Calculated properties

r²SCAN+U run on Na2Ni2MnO6 (space group No. 12) finished: E_hull = 1 meV atom⁻¹, calculated density = 4.46 g/cm3
r²SCAN+U run on Ca5Cu2Rh2O12 (space group No. 1) finished: E_hull = 82 meV atom⁻¹, calculated density = 4.55 g/cm3
r²SCAN+rVV10 run on MgAs2 (space group No. 14) finished: E_hull = 87 meV atom⁻¹, cohesive energy Ec = 3.02 eV atom⁻¹, calculated density = 3.64 g/cm3
r²SCAN+rVV10 run on FrLiPo (space group No. 129) finished: E_hull = 0.0 meV atom⁻¹, calculated density = 6.38 g/cm3, formation energy per atom including spin-orbit coupling = -1.009 eV atom⁻¹
r²SCAN+rVV10 run on ordered Cs1.5RbK0.5As (space group No. 156) finished: E_hull = 21 meV atom⁻¹, cohesive energy Ec = 1.82 eV atom⁻¹, calculated density = 3.62 g/cm3
r²SCAN+rVV10 run on C14H14O2 (space group No. 2) finished: E_hull = 165 meV atom⁻¹, cohesive energy Ec = 5.03 eV atom⁻¹, calculated density = 1.40 g/cm3
r²SCAN+U run on Fr3CoF7 (space group No. 55) finished: E_hull = 0.0 meV atom⁻¹, calculated density = 6.29 g/cm3, formation energy per atom including spin-orbit coupling = -2.534 eV atom⁻¹
r²SCAN+U+rVV10 run on VOBr2 (space group No. 71) finished: E_hull = 26 meV atom⁻¹, calculated density = 4.51 g/cm3
r²SCAN run on Ca(IO3)2·H2O (space group No. 14) finished: E_hull = 3 meV atom⁻¹, cohesive energy Ec = 3.53 eV atom⁻¹, calculated density = 4.26 g/cm3, formation energy per atom including spin-orbit coupling = -1.088 eV atom⁻¹; vs experiment: density = 4.24 g/cm³ (brueggenite), formation enthalpy = -309.1 kcal/mol for Ca(IO3)2(H2O)1 (298 K)
r²SCAN+rVV10 run on C13H18N2O5 (space group No. 2) finished: E_hull = 130 meV atom⁻¹, cohesive energy Ec = 4.76 eV atom⁻¹, calculated density = 1.47 g/cm3
r²SCAN+rVV10 run on C8H10Cu2I3NO2 (space group P-1) finished: E_hull = 177 meV atom⁻¹, cohesive energy Ec = 4.40 eV atom⁻¹, calculated density = 3.14 g/cm3, formation energy per atom including spin-orbit coupling = -0.236 eV atom⁻¹
r²SCAN+rVV10 run on Na3PrCl6 (space group No. 146) (remark: 4f levels left out) finished: E_hull = 54 meV atom⁻¹, calculated density = 2.65 g/cm3
r²SCAN+rVV10 run on ordered K0.4Na0.6I (space group No. 12) finished: E_hull = 33 meV atom⁻¹, cohesive energy Ec = 2.78 eV atom⁻¹, calculated density = 3.44 g/cm3, formation energy per atom including spin-orbit coupling = -1.513 eV atom⁻¹
r²SCAN run on AgTcO4Br (space group No. 12) finished: E_hull = 38 meV atom⁻¹, cohesive energy Ec = 4.13 eV atom⁻¹, calculated density = 4.39 g/cm3
r²SCAN+rVV10 run on CH4N4O2 (space group No. 43) finished: E_hull = 365 meV atom⁻¹, cohesive energy Ec = 4.08 eV atom⁻¹, calculated density = 1.88 g/cm3
r²SCAN+rVV10 run on AcAgSeS (space group No. 166) finished: E_hull = 64 meV atom⁻¹, cohesive energy Ec = 4.76 eV atom⁻¹, calculated density = 6.86 g/cm3, formation energy per atom including spin-orbit coupling = -1.558 eV atom⁻¹